DFT results

At the r2SCAN+U level, beta1-K₂UF₆ shows a rms displacement along one axis at 298 K (K) of 0.121 Å, a rms displacement along one axis at 298 K (U) of 0.078 Å and a rms displacement along one axis at 298 K (F) of 0.112 Å.
According to r²SCAN, Dy2 S5 Sn1 in Pbam, no. 55 has a rms displacement along one axis at 298 K (Dy) of 0.082 Å, a rms displacement along one axis at 298 K (Sn) of 0.079 Å and a rms displacement along one axis at 298 K (S) of 0.082 Å.
According to r²SCAN, O12 Rb2 Si4 U1 in P-1, no. 2 has a rms displacement along one axis at 298 K (Rb) of 0.185 Å, a rms displacement along one axis at 298 K (U) of 0.093 Å, a rms displacement along one axis at 298 K (Si) of 0.095 Å and a rms displacement along one axis at 298 K (O) of 0.130 Å.
At the r²SCAN level, Ca1 F1 S2 Sc1 in P4/nmm, no. 129 shows a rms displacement along one axis at 298 K (Ca) of 0.090 Å, a rms displacement along one axis at 298 K (Sc) of 0.092 Å, a rms displacement along one axis at 298 K (S) of 0.092 Å and a rms displacement along one axis at 298 K (F) of 0.094 Å.
At the r2SCAN+rVV10 level, Ge1 Se3 Si1 in C2/m, no. 12 shows a rms displacement along one axis at 298 K (Ge) of 0.141 Å, a rms displacement along one axis at 298 K (Si) of 0.111 Å and a rms displacement along one axis at 298 K (Se) of 0.125 Å.
At the r²SCAN level, B3 Ti2 in Cmcm, no. 63 shows a rms displacement along one axis at 298 K (Ti) of 0.047 Å and a rms displacement along one axis at 298 K (B) of 0.058 Å.
At the r²SCAN level, Ca3 Ga5 in Cmcm, no. 63 shows a rms displacement along one axis at 298 K (Ca) of 0.099 Å and a rms displacement along one axis at 298 K (Ga) of 0.094 Å.
According to r²SCAN, zircon-type CaCrO₄ has a rms displacement along one axis at 298 K (Ca) of 0.091 Å, a rms displacement along one axis at 298 K (Cr) of 0.083 Å and a rms displacement along one axis at 298 K (O) of 0.117 Å.
According to r²SCAN, Lu2Sn2O7 in Fd-3m has a rms displacement along one axis at 298 K (Lu) of 0.078 Å, a rms displacement along one axis at 298 K (Sn) of 0.052 Å and a rms displacement along one axis at 298 K (O) of 0.077 Å.
At the r²SCAN level, Hf1 O8 Si2 Ti1 in I-4m2, no. 119 shows a rms displacement along one axis at 298 K (Hf) of 0.050 Å, a rms displacement along one axis at 298 K (Ti) of 0.058 Å, a rms displacement along one axis at 298 K (Si) of 0.053 Å and a rms displacement along one axis at 298 K (O) of 0.074 Å.
At the r2SCAN+U level, Mg2 Mn1 O4 in Cmmm, no. 65 shows a rms displacement along one axis at 298 K (Mg) of 0.071 Å, a rms displacement along one axis at 298 K (Mn) of 0.053 Å and a rms displacement along one axis at 298 K (O) of 0.065 Å.
According to r2SCAN+rVV10, Ge2 Se3 in R-3m, no. 166 has a rms displacement along one axis at 298 K (Ge) of 0.112 Å and a rms displacement along one axis at 298 K (Se) of 0.100 Å.